DFT results

Within r²SCAN+rVV10 with HSE06 band edges, the NbBO4 (100)/tetragonal GeO2 (110) interface is found to have a valence band lineup (NbBO4 measured from GeO2) of -0.24 eV and a conduction band lineup (NbBO4 measured from GeO2) of 0.31 eV.
Within r2SCAN, the (001) facet of tetragonal Sr8Pd23PtO32 (I-4m2, #119) is found to have an E_surf of 1.95 J/m^2.
cubic MgRh3C (Pm-3m, #221) was studied in r2SCAN, where its rigidity modulus equals 103 GPa, its elastic modulus equals 268 GPa, its Poisson's ratio equals 0.30, its density ρ equals 8.72 g cm⁻³, its K equals 218 GPa and its universal anisotropy equals 0.31.
orthorhombic La4GeTe3 (Cmmm, #65) was studied in r²SCAN+rVV10, where its resistivity–mean free path product along the worst axis equals 29.2 ×10⁻¹⁶ Ω m².
Within PBEsol, Ca2La4CoNi3 (Cm) (+1% biaxial strain in the (001) plane) is found to have a frequency of the lowest Γ-point optical mode (negative values denote imaginary frequencies) of 52.75 cm-1.
hexagonal Mg3Ru2PdSn3 (P-62m, #189) was studied in r2SCAN, where its heat of formation equals -0.25 eV/atom.
monoclinic Ca2Pd2Ag (C2/c, #15) was studied in r2SCAN, where its unscreened free-electron (Drude) plasma energy equals 4.10 eV, its minimum unscreened plasma energy over polarizations equals 3.69 eV, its lowest-energy plasmon equals 8.07 eV, its −ε1/ε2 at 633 nm equals 0.35, its solar absorptivity of the opaque material equals 42 % and its daylight transmission at 10 nm thickness equals 39 %.
Within r²SCAN+U, monoclinic NaTl2UCl6 (C2/m, #12) is found to have a magnitude of the spin contribution to the uranium magnetic moment in the presence of SOC of 2.60 μ_B and a total spin moment M_spin with spin–orbit coupling (SOC) of 2.90 μB per formula unit.
Within r2SCAN, monoclinic Li3MnPtO6 (C2, #5) is found to have a conduction-band density-of-states effective mass of 4.2 m_e, a conduction band effective density of states Nc at 300 K of 2.1e+20 cm⁻³, a gap to the next-higher conduction band in the same spin channel of 2.25 eV, an effective hole mass of 10 m_e, a hole DOS mass mdh of 13 m_e and a valence-band effective DOS at 300 K of 1.2e+21 cm⁻³.
rhombohedral Sr2OS (R-3m, #166) (cell parameters taken from Ba2OS) was studied in PBEsol+D3(BJ), where its theoretical VBM–CBM gap equals 2.16 eV.
Within r2SCAN, tetragonal CrCu3Au12 (P4/mmm, #123) is found to have a Cr 3d PDOS per atom integrated over occupied states of 5.0, a mean energy of the filled chromium 3d states measured from the Fermi level of -1.47 eV, a Cu 3d PDOS per atom integrated over occupied states of 9.8, a mean energy of the filled copper 3d states measured from the Fermi level of -2.30 eV, an Au 5d PDOS per atom integrated over occupied states of 9.7 and a mean energy of the filled gold 5d states measured from the Fermi level of -4.65 eV.
monoclinic Sr4Sn4O11 (Pm, #6) was studied in r²SCAN + SOC (remark: The undoped crystal's own electrons and holes change the coefficient by 10 μV/K or more up to 10¹⁹ per cm³ at 600 K and up to 10²⁰ at 900 K, and the second set's often at heavier doping and lower temperature too. Those values, of which some even have their sign reversed, hang on the gap, and on giving electrons and holes the same relaxation time. r2SCAN usually makes a gap too narrow. HSE06 gives these bands a gap of 0.64 eV), where its undoped Seebeck coefficient at 300 K in the density-of-states scattering model equals -528 μV K⁻¹, its undoped Seebeck coefficient at 600 K in the density-of-states scattering model equals -299 μV K⁻¹ and its undoped Seebeck coefficient at 900 K in the density-of-states scattering model equals -222 μV K⁻¹.